Calculated properties

Ca_Zr in monoclinic zirconia was studied in HSE06 (remark: the host may rearrange around Ca_Zr(0)), where its transition level above valence band (0/-2) equals 1.26 eV and its transition level below conduction band (0/-2) equals 3.95 eV. Within HSE06, Sc vacancy in ScInTe3 (Cmc21) (remark: further charges may be stable) is found to have a transition level above valence band (-2/-3) of 0.56 eV and a transition level below conduction band (-2/-3) of 0.60 eV. Within HSE06, Cl_O in palladium sulfate (C2/c) (Wyck. 8f, x/a = 0.01, y/b = 0.22, z/c = 0.09) is found to have a transition level above valence band (+1/0) of 1.86 eV, a transition level below conduction band (+1/0) of 1.30 eV, a transition level above valence band (0/-1) of 2.16 eV and a transition level below conduction band (0/-1) of 0.99 eV. Se_Zn in cadmium zinc selenide (Cd2ZnSe3) (Imm2) was studied in r2SCAN+rVV10 with HSE06 band edges (remark: further charges may be stable), where its transition level above valence band (+2/+1) equals 0.22 eV, its transition level below conduction band (+2/+1) equals 1.49 eV, its transition level above valence band (+1/0) equals 0.50 eV, its transition level below conduction band (+1/0) equals 1.21 eV, its transition level above valence band (0/-2) equals 1.56 eV and its transition level below conduction band (0/-2) equals 0.15 eV. Within DD-RSH-CAM, Si_Al in YAB (YAB) is found to have a transition level above valence band (+1/0) of 7.88 eV, a transition level below conduction band (+1/0) of 1.76 eV, a transition level above valence band (0/-1) of 7.94 eV and a transition level below conduction band (0/-1) of 1.70 eV. Within r2SCAN, Cl_O in cuprous oxide (Pn-3m) (remark: the host may rearrange around Cl_O(-1)) is found to have a transition level above valence band (+1/-1) of 0.21 eV. Within r2SCAN+rVV10 with HSE06 band edges, Tb on Zn's site in Zn4TeSe3 (P-43m) (remark: 4f levels left out) is found to have a transition level above valence band (+1/0) of 2.11 eV and a transition level below conduction band (+1/0) of 0.02 eV. Vac_S in BiCdS2Br (C2/m) (lattice site 4i, frac. coords [0.36, 0, 0.95]) was studied in HSE06 (remark: further charges may be stable), where its transition level above valence band (+2/0) equals 1.63 eV and its transition level below conduction band (+2/0) equals 0.95 eV. Within HSE06, O_N in P4ON6 (Pnnm) (8h site at (0.18, 0.88, 0.3)) is found to have a transition level above valence band (+1/-1) of 3.43 eV and a transition level below conduction band (+1/-1) of 2.59 eV. Within r2SCAN, the Al_Hf-La_Hf associate in monoclinic hafnium oxide (remark: the host may rearrange around Al_Hf–La_Hf(0)) is found to have a transition level above valence band (0/-2) of 0.83 eV. I_Te in monoclinic arsenic telluride (lattice site 4i, frac. coords [0.28, 0, 0.34]) was studied in r2SCAN+rVV10 with HSE06 band edges (remark: further charges may be stable), where its transition level above valence band (+1/-1) equals 0.43 eV and its transition level below conduction band (+1/-1) equals 0.33 eV. Within r2SCAN+rVV10 with HSE06 band edges, Bi on Ag's site in AgBi2Se3Cl (P21/m) (remark: further charges may be stable) is found to have a transition level above valence band (+2/+1) of 1.10 eV, a transition level below conduction band (+2/+1) of 0.01 eV, a transition level above valence band (+1/0) of 1.10 eV and a transition level below conduction band (+1/0) of 0.00 eV. Be on Ga's site in wurtzite GaN (P63mc) was studied in r2SCAN, where its transition level above valence band (0/-1) equals -0.09 eV. Experiment gives GaN (P63mc) a defect level above the valence band of 150 meV (for Be, acceptor). Within r2SCAN with HSE06 band edges, Li_Mg in magnesium zirconium oxide (Mg6ZrO8) (Fm-3m) (remark: further charges may be stable; The perfect crystal gains by a distortion that a defect or a carrier set off in another calculation, so it is probably unstable at 0 K, and these numbers are for the undistorted form) is found to have a transition level above valence band (0/-1) of 1.13 eV and a transition level below conduction band (0/-1) of 5.08 eV. F_O in NaNO (P2_1/c) (Wyckoff position 4e at (0.03, 0.15, 0.86)) was studied in HSE06, where its transition level above valence band (+1/0) equals 1.48 eV, its transition level below conduction band (+1/0) equals 3.41 eV, its transition level above valence band (0/-1) equals 2.73 eV and its transition level below conduction band (0/-1) equals 2.17 eV. Within r2SCAN with HSE06 band edges, Zr_Y in yttrium molybdenum oxide (Y2Mo4O15) (P2_1/c) (remark: further charges may be stable) is found to have a transition level above valence band (+1/0) of 3.61 eV and a transition level below conduction band (+1/0) of 1.19 eV.